DFT results

[r²SCAN+U] BaTi8O16 [P-1]: energy above the ground-state hull = 3 meV per atom, crystal density = 4.19 g/cc